At the r2SCAN+rVV10 level, K4CdP2 in R-3m shows a formation energy per atom of -0.46 eV per atom.
According to B3LYP, MoSSe in P-6m2 (+0.75% biaxial strain in the (0001) plane) has a calculated E$_{g}$ (direct) of 1.632 eV.